Computed values

Tl3SbS3 (R3m)
functional: r²SCAN+rVV10
constant-volume heat capacity (Cv, 50 K): 95.9 J/(mol K)
constant-volume heat capacity (Cv, 100 K): 134.4 J/(mol K)
constant-volume heat capacity (Cv, 200 K): 160.3 J/(mol K)
constant-volume heat capacity (Cv, 298 K): 167.3 J/(mol K)
constant-volume heat capacity (Cv, 600 K): 172.9 J/(mol K)
constant-volume heat capacity (Cv, 1000 K): 173.6 J/(mol K)

zavaritskite (BiOF)
functional: DFT (r2SCAN)
constant-volume heat capacity (Cv, 50 K): 20.7 J/(mol K)
constant-volume heat capacity (Cv, 100 K): 41.4 J/(mol K)
constant-volume heat capacity (Cv, 200 K): 60.3 J/(mol K)
constant-volume heat capacity (Cv, 298 K): 67.2 J/(mol K)
constant-volume heat capacity (Cv, 600 K): 72.6 J/(mol K)
constant-volume heat capacity (Cv, 1000 K): 74.1 J/(mol K)

monoclinic CrScLa2S6 (P21/c, monoclinic)
functional: DFT (r2SCAN)
constant-volume heat capacity (Cv, 50 K): 54 J/(mol K)
constant-volume heat capacity (Cv, 100 K): 133 J/(mol K)
constant-volume heat capacity (Cv, 200 K): 206 J/(mol K)
constant-volume heat capacity (Cv, 298 K): 228 J/(mol K)
constant-volume heat capacity (Cv, 600 K): 244 J/(mol K)
constant-volume heat capacity (Cv, 1000 K): 247 J/(mol K)

hydroxylborite (Mg3BO6H3)
functional: DFT (r2SCAN)
constant-volume heat capacity (Cv, 50 K): 9 J/(mol K)
constant-volume heat capacity (Cv, 100 K): 55 J/(mol K)
constant-volume heat capacity (Cv, 200 K): 144 J/(mol K)
constant-volume heat capacity (Cv, 298 K): 198 J/(mol K)
constant-volume heat capacity (Cv, 600 K): 263 J/(mol K)
constant-volume heat capacity (Cv, 1000 K): 287 J/(mol K)